{"compound": "C16H18Se2", "space_group": "P-1", "method": "r2SCAN+rVV10", "energy above the convex hull [meV per atom]": 114, "cohesive energy [eV per atom]": 4.79, "density ρ [g/cm³]": 1.76}
{"compound": "gamma''-NbNi3", "space_group": "I4/mmm", "method": "r²SCAN", "ωp,mid/ωp,max (principal values)": 1, "planar-surface αs [%]": 42, "visible light transmission (VLT) at 10 nm film thickness [%]": 10.4, "negative of the ratio of the real to the imaginary part of the permittivity at 555 nm": 0.00, "spectral reflectance at 555 nm [%]": 60, "reflectance difference between polarizations at 555 nm [points]": 5}